First-principles data

r2SCAN predicts that Ni2InAl (space group P4/mmm) has a reflectance dip wavelength of 640 nm and a reflectance at the dip of 39 %.